Compound; Space group; System; Theory; Remark; Result
AlFeHf₂; P4/mmm; -; r2SCAN; -; "ε_2 at 0.5 eV excluding the intraband (Drude) term 41; ε_2 at 0.75 eV excluding the intraband (Drude) term 45; ε_2 at 1 eV excluding the intraband (Drude) term 27; ε_2 at 1.25 eV excluding the intraband (Drude) term 23; ε_2 at 1.5 eV excluding the intraband (Drude) term 21; ε_2 at 2 eV excluding the intraband (Drude) term 25"
In6Ga3Sn; R32; -; r2SCAN; -; E_form 0.07 eV atom⁻¹
amorphous Cu55B16Zr16Co13; -; -; r2SCAN; "a learned potential made the glass; this method failed its lab check"; lattice component of the thermal conductivity at 300 K 0.72 W m-1 K-1
Hg4PaI5; I4/m; -; r²SCAN+rVV10; -; "minimum protactinium–iodine bond distance d_min 2.89 Å; closest Hg–Hg contact distance 3.08 Å"
AsSbOS₂; P4/nmm; -; r²SCAN+D3(BJ); -; volume per atom 18.6 Å³/atom
(3 2 0)-oriented SnGeSi₂ surface; Pna2₁; -; r2SCAN; -; surface formation energy 1.11 J/m²
LuSBr; Pmmn; electrons; r²SCAN + spin-orbit coupling; -; "(S²σ/τ)_max at T = 300 K 17 ×10¹⁰ W/(m K² s); (S²σ/τ)_max at T = 600 K 48 ×10¹⁰ W/(m K² s); (S²σ/τ)_max at T = 900 K 76 ×10¹⁰ W/(m K² s)"
monoclinic zirconium dioxide; P2₁/c; chlorine atom occupying an oxygen lattice site (Cl_O), Wyckoff 4e, fractional coordinates (0.43, 0.17, 0.66), defect formation energy minimized over allowed chemical potentials; r²SCAN with HSE06 band edges; further charges may be stable; "formation energy in the +1 charge state with the Fermi level at the valence band maximum -1.96 eV; formation energy in the 0 charge state with the Fermi level at the valence band maximum 2.85 eV; formation energy in the -1 charge state with the Fermi level at the valence band maximum 8.05 eV"
Ni₁₄MnMo; P4/mmm; neutral antisite manganese on the nickel sublattice (Mn_Ni) (site 5 of 5), 32-atom host supercell; r2SCAN; -; "average DOS within approximately ±0.4 eV of the Fermi level 0.956 states/eV per atom; spin polarization ratio near the Fermi energy -46.97 %; total magnetization of the cell 25.78 Bohr magnetons; maximum atom-resolved spin moment 3.758 Bohr magnetons"
Pbam PbZrO3(001) on F-43m GaAs(100), fit 2; -; -; r²SCAN+rVV10; -; "work of separation 1.22 J/m²; shortest distance across the interface 1.88 Å; potential step due to the interface dipole -0.668 eV"
half-Heusler NiTbSb; F4̄3m; -; r2SCAN; signs depend on the cell's orientation; electro-optical coefficient r41 2.15 pm/V
MnCuO₃; P1̄; start: r²SCAN; spin-polarised G₀W₀@r²SCAN (with r²SCAN+U's spin-orbit coupling added); -; "conduction band edge spin splitting (r2SCAN+G0W0 with SOC) 1.00 eV; spin-orbit-corrected offset of the lowest empty d level above E_C in single-shot GW starting from r2SCAN 0.00 eV"
Ba₀.₇₅₄Ca₀.₂₄₆O; Fm3̄m; random-alloy phase; r2SCAN; -; volume per atom 19.5 Å³/atom
Zr2V3Ru; P63/mmc; -; r2SCAN; -; "ε_2 at 0.5 eV excluding the intraband (Drude) term 70; ε_2 at 0.75 eV excluding the intraband (Drude) term 65; ε_2 at 1 eV excluding the intraband (Drude) term 59; ε_2 at 1.25 eV excluding the intraband (Drude) term 50; ε_2 at 1.5 eV excluding the intraband (Drude) term 48; ε_2 at 2 eV excluding the intraband (Drude) term 27"
BaCdOS; P63mc; -; r2SCAN; -; E_form -1.90 eV atom⁻¹
Zn₂AuAg₂; C2/m; -; r2SCAN; -; "plasma frequency 7.60 eV; root mean square (RMS) electron velocity on the Fermi surface 12.2 ×10⁵ m/s; λ × ρ_0 10.8 ×10⁻¹⁶ Ω m²; lowest Drude plasma frequency 6.71 eV; ħω_p (max) 8.03 eV; resistivity–mean free path product along the best axis 9.73 ×10⁻¹⁶ Ω m²"